Computed values

When Hf₂Zr₆Pd₃Ag (space group P4/mmm, #123) is calculated with r2SCAN, the N(EF) is 0.58 per eV per atom.
We ran r2SCAN with HSE06 band edges on Zr5Ge3 on CdSe(0001) (remark: this method failed its lab check) and found that its Schottky barrier Φn is -0.05 eV and its Schottky barrier Φp is 1.47 eV.
We ran r2SCAN on UCr₂Al₂₀ (space group Fd3̄m, #227) and found that its shortest Cr–Al distance is 2.54 Å, its NN Al–Al separation is 2.68 Å and its shortest U–Al distance is 3.10 Å.
We ran BEEF-vdW on full-Heusler TiMn₂Ge (space group Fm3̄m, #225) and found that its net spin moment is 0.49 μ_B/atom.
When MnCoCuGa (space group F-43m) is calculated with r2SCAN, the site-resolved magnetic moment (Mn) is 3.63 μB, the site-resolved magnetic moment (Co) is 1.61 μB, the site-resolved magnetic moment (Cu) is 0.12 μB and the site-resolved magnetic moment (Ga) is -0.04 μB.
When BaSrTi₂O₆ (space group I4mm, #107) is calculated with r2SCAN, the RMS displacement per Cartesian direction of Ba atoms at 0 K is 3.3 pm and the RMS displacement per Cartesian direction of Ba atoms at 300 K is 6.6 pm.
We ran MS0 on Ba₂SrInGaSn₂ (space group P1, #1) (remark: doubtful: it includes the strain energy of another functional's geometry) and found that its energy of mixing ΔE_mix (reference states: Ba₃InGaSn₂ and Sr₃InGaSn₂, both in space group Imm2) is 6.874 meV atom⁻¹.
We ran r2SCAN on LaNiIrAs₂ (space group P4/nmm, #129) and found that its volume-normalised absorption cross-section of a small spherical particle in water over 400–700 nm is 17 μm²/μm³ and its volume-normalised absorption cross-section of a small spherical particle in water over 700–1350 nm is 8.6 μm²/μm³.
We ran HSE06+BSE on SiSSe (space group Ima2) (+1% biaxial strain in the (010) plane) and found that its lowest direct exciton binding energy is 1.090 eV and its BSE refractive index at 589 nm is 2.244.
We ran r2SCAN on CaZn₅ (space group Pnma, #62) and found that its real part of the relative permittivity at 633 nm is -3.2 and its imaginary part of the dielectric constant at a wavelength of 633 nm is 29.
When MnCoC (space group P21/c) is calculated with r2SCAN, the site-resolved magnetic moment (Mn) is 2.52 μB, the site-resolved magnetic moment (Co) is 0.95 μB and the site-resolved magnetic moment (C) is -0.17 μB.
When La₂Ag₄InAl₃ (space group P4̄m2, #115) is calculated with r2SCAN, the perceptual lightness L* is 78, the CIE 1976 a* coordinate is -3, the colour coordinate b* is 8 and the chroma in the CIE L*a*b* colour space is 9.
When Hf₃NbC₂Si₂ (space group P3m1, #156) (+4.5% [11̄00] uniaxial strain, lateral dimensions fixed) is calculated with optB86b-vdW, the DOS within ~0.2 eV of EF is 0.454 states/eV per atom.
When interstitial K in K3BAs2 (space group C2/c) (in the growth that favours it most) is calculated with r2SCAN+rVV10 with HSE06 band edges, the E_form at the VBM (q = +1) is -0.26 eV and the E_form at the VBM (q = 0) is 1.71 eV.
We ran r2SCAN on PdSO₄ (space group P4₂/m, #84) (300 K) and found that its wavenumber below which modes carry 50% of the heat in a polycrystal with 100 nm grains is 92 1/cm and its wavenumber below which modes carry 90% of the heat in a polycrystal with 100 nm grains is 186 1/cm.
We ran r2SCAN on Ru-99 Mossbauer data on La₂RuPN (space group P4/nmm, #129) and found that its Ru Mössbauer isomer shift with respect to ruthenium metal is -0.35 mm/s, its Ru quadrupole interaction eQV_zz is 0.24 mm/s, its electric field gradient (EFG) Vzz at ruthenium nuclei is 3.10 ×10²¹ V/m² and its electric field gradient asymmetry η at the ruthenium nucleus is 0.00.
We ran r2SCAN on V₄GaAsN₂ (space group P6̄m2, #187) and found that its molecular-field ordering temperature is 297 K, its asymptotic Curie temperature is -445 K and its magnon bandwidth W is 328 meV.
We ran r2SCAN on Mg3Ni2 (space group P42/mnm) and found that its density ρ is 4.01 g/cc, its energy above the convex hull of competing phases is 76 meV atom⁻¹, its crystal binding energy relative to isolated atoms is 2.94 eV per atom and its density of states at the Fermi energy is 0.61 per eV per atom.
When Ag₂SO₃ (space group P2₁/c, #14) is calculated with HSE06, the calculated Eg (direct) is 3.819 eV. In experiments on Ag2SO3 (P21/c), the optical gap is 3.31 eV (powder, UV-vis diffuse reflectance).
When a neutral Ni vacancy (site 2 of 2) in CoNi3Si8 (space group Cmmm) (24-atom cell, from the pure elements) is calculated with SevenNet-0 (machine-learned potential), the formation energy E_f is 2.04 eV.
When AlSe (space group P6̄m2, #187) (600 K) is calculated with r2SCAN+rVV10, the κph is 11 W/(m K), the lattice thermal conductivity without isotope scattering is 11 W/(m K), the κph with boundary scattering for 100 nm grains is 6.7 W/(m K), the thermal diffusivity due to phonons is 6.7 mm²/s, the CV is 1.61 MJ/(m³ K) and the anharmonic linewidth/frequency (heat-capacity-weighted, %) is 1.5.
When Ba₈NiAu₂ (space group C2/m, #12) is calculated with r2SCAN, the plasma energy is 1.60 eV, the square root of the mean-square Fermi velocity is 2.34 ×10⁵ m/s, the product of electrical resistivity ρ and carrier mean free path λ is 48.8 ×10⁻¹⁶ Ω m², the smallest intraband plasma frequency is 1.47 eV, the ωp,max is 1.80 eV and the ρλ product along the best axis is 40.0 ×10⁻¹⁶ Ω m².
We ran r2SCAN on La₁₀In₃As₃ (space group P6̄2m, #189) and found that its electric field gradient (EFG) Vzz at indium nuclei is 3.99 ×10²¹ V/m², its electric field gradient asymmetry η at the indium nucleus is 0.04, its magnitude of CQ(In) is 74.4 MHz, its highest In NQR frequency is 12.4 MHz, its electric field gradient (EFG) Vzz at arsenic nuclei is 5.56 ×10²¹ V/m² and its electric field gradient asymmetry η at the arsenic nucleus is 0.79.
When Pd₃Sn₂S₂ (space group R3̄m, #166) is calculated with LDA, the atomic volume is 18.4 A^3/atom.
When CrMnPt6 (space group P4/mmm) (+2% biaxial strain in the (110) plane) is calculated with LAK, the net spin moment is 1.08 μ_B/atom.
We ran r2SCAN on Pd₂BiSb (space group P6̄m2, #187) and found that its plasma energy is 7.03 eV, its square root of the mean-square Fermi velocity is 9.80 ×10⁵ m/s, its product of electrical resistivity ρ and carrier mean free path λ is 10.1 ×10⁻¹⁶ Ω m², its smallest intraband plasma frequency is 6.81 eV, its ωp,max is 7.14 eV and its ρλ product along the best axis is 9.74 ×10⁻¹⁶ Ω m².
We ran r2SCAN on Y₄Mg₅Ni₂ (space group P2/m, #10) and found that its N(EF) is 0.70 per eV per atom.
We ran r2SCAN with HSE06 band edges on silicon replacing vanadium (Si_V) in Mg₃V₂O₈ (space group R3̄m, #166) (remark: further charges may be stable) and found that its zero-phonon line for electron capture in charge state 0 is 3.60 eV, its dFC (electron capture, initial charge state 0) is 0.71 eV, its average phonon energy ⟨ħω⟩ for electron trapping at a defect of charge 0 is 67 meV, its HR factor S, lower limit (e⁻ capture, charge state 0) is 10.5, its classical electron capture barrier ΔEb (initial charge 0) is 2.97 eV and its luminescence peak if a centre of charge 0 captures an electron radiatively is 2.89 eV.
We ran r2SCAN on SrCaAu₂Al₂ (space group P3̄m1, #164) and found that its unscreened free-electron (Drude) plasma energy is 4.98 eV, its lowest bare plasma energy over all polarisations is 2.99 eV, its lowest plasmon energy is 3.45 eV, its above-plasmon transparency window width is 0.00 eV, its plasmonic quality factor −ε1/ε2 at 633 nm is 1.1 and its solar energy absorption of an opaque layer is 33 %.
When Y₃BiO₆ (space group Cmc2₁, #36) is calculated with r2SCAN, the isotropic average of the electronic dielectric tensor is 4.76.
We ran r2SCAN+rVV10 shifted to the HSE06 gap on Tl₃AtF₂ (space group P2₁/m, #11) and found that its static refractive index n(0) is 2.38, its clamped-ion dielectric permittivity ε(∞) is 5.66, its refractive index n (λ = 589 nm) is 2.58, its long-wavelength birefringence is 0.083, its Δn(589 nm) is 0.128 and its Abbe number is 8.3.
When Li₂Mg₃TiO₆ (space group C2/m, #12) is calculated with r2SCAN, the electron effective mass along [101] is 1.3 m₀, the electron effective mass along the b axis is 2.3 m₀ and the electron effective mass along [101̄] is 7.8 m₀.